Simulation summary

crystal; symmetry; method; result
trigonal HgAsP; P3m1, No. 156; r²SCAN+rVV10; volume of the unit cell (Z = 1) 74.85 Å³
trigonal germanium disulphide (GeS2); P3121, No. 152; r2SCAN meta-GGA; "volume of the unit cell 210.2 Å³; number of atoms in the cell 9"
tetragonal Ag6PNbS8; P-4m2, No. 115; SevenNet-l3i5 (machine-learned potential); "volume of the unit cell 490.2 Å³; number of formula units Z 1; volume per atom 30.64 Å³"
orthorhombic Ni3Ag3Ga2; Pmmm, No. 47; MACE-MPA-0 (machine-learned potential); volume of the unit cell (8 atoms) 114.5 Å³
monoclinic Co2Be3Si; C2, No. 5; r2SCAN meta-GGA; volume of the unit cell (Z = 2) 107.5 Å³
monoclinic Cs3RbCu2P2; Pm, No. 6; DFT-LDA; "volume of the unit cell 232.5 Å³; number of formula units Z 1"
trigonal Ba2CdBr6; P-31m, No. 162; DFT-LDA; volume of the unit cell (9 atoms) 297.6 Å³
hexagonal Th3Ru2Al4; P-62m, No. 189; r2SCAN meta-GGA; "volume of the unit cell 190.1 Å³; number of formula units Z 1"